DFT results

crystal	space group	case	functional	K0 [GPa]
Ruddlesden–Popper LiLaTiO4	-	-	r2SCAN	129
MgIrSb	F-43m, No. 216	-	HISS	129
V3Ga	P4/mmm, No. 123	-	r2SCAN	130
Mg30NbVO32	P4/mmm, No. 123	-	r2SCAN+U	168
SrIr6SiAs3	P-6m2, No. 187	-	r2SCAN	220
W3Ta3Al2	Pmm2, No. 25	-	PBEsol	226
Y2CrS4	Pca2_1, No. 29	-	r2SCAN	75
Ag2FeCuSb2O8	P-4, No. 81	-	PBEsol	51
Mg3ZnO4	R-3m, No. 166	-	r2SCAN	173
KCo(HCO2)3	C2/c, No. 15	-	r2SCAN+U	30
PdPt5Zn6	P2/m, No. 10	-	r2SCAN	191
Ti4Rh3Cu4	Immm	-	r2SCAN	181
Ni3Pt2Cu2	C2/m, No. 12	-	r2SCAN	200
Sc2WN4	Fd-3m	-	r2SCAN	214
RhPdAuSn	Pmmm, No. 47	-	r2SCAN	173
quaternary Heusler MnCoNiGa	-	-	r2SCAN	180
TiW	P2_1/m, No. 11	-	r2SCAN	199
Y2InAl	P4/mmm, No. 123	-	r2SCAN	64
ZrIrP	Pnma	-	r2SCAN	232
Y2Mn3OsSi4	P-4m2, No. 115	-	r2SCAN	137
SnPb2Si13	P-42m, No. 111	on the lattice of SnGe2Si13	MACE-MPA-0 (machine-learned potential)	108
TmCuO3	Pnma, No. 62	-	r2SCAN+U+rVV10	204
Ba5In5Si	P-6m2, No. 187	-	r2SCAN	30
BaPb2Te3	P-3m1, No. 164	-	PET-OMAD-S (machine-learned potential)	37
Zr4Os2In5	Pbam, No. 55	-	r2SCAN	109
TbCrO4	I4_1/a, No. 88	-	r2SCAN+U	160
LuNbO4	I4_1/amd, No. 141	-	PBEsol	143
DyScHfRu3	P4mm, No. 99	-	PBEsol	164
V2O3F3	Cm, No. 8	-	r2SCAN+U+rVV10	61
BaSrGa2Al2	P4mm, No. 99	-	r2SCAN	34
V2Ir3Al	P4/mmm, No. 123	-	r2SCAN	262
SrCa3Se4	P4/mmm	-	r2SCAN+rVV10	52